DFT results

formula & space group & case & theory & result \\
\hline
MgHgS2 & R-3m & - & r2SCAN meta-GGA & lowest optical phonon at the zone centre (negative if imaginary) 83.79 cm⁻¹; mean electronic relative permittivity 5.362; long-wavelength refractive index (mean over directions) 2.316; birefringence (extraordinary less ordinary index) 0.820 \\
bridgmanite (MgSiO3) & #62 & valence-band holes & r²SCAN with spin–orbit coupling & Seebeck coefficient at 600 K (doping 1e+18 per cm³) 817 μV/K; Seebeck coefficient at 600 K (doping 1e+19 per cm³) 619 μV/K; Seebeck coefficient at 600 K (doping 1e+20 per cm³) 422 μV/K; Seebeck coefficient at 600 K (doping 1e+21 per cm³) 234 μV/K \\
Mg2RhBi2 & #141 & - & r²SCAN+rVV10 & plasma frequency 3.55 eV; rms Fermi velocity 5.56 ×10⁵ m/s; resistivity times mean free path 22.5 ×10⁻¹⁶ Ω m²; lowest plasma frequency 3.55 eV; highest plasma frequency 3.56 eV; resistivity times mean free path along best axis 21.7 ×10⁻¹⁶ Ω m² \\
NiRuZnAl & Pmmm & - & r2SCAN meta-GGA & bulk modulus 194 GPa \\